Computed values

## tungstia in P2_1/c, interstitial carbon
HSE06 results
mean phonon energy (hole capture at charge +3): 74 meV
emission width at 300 K (hole capture at charge +3): 0.55 eV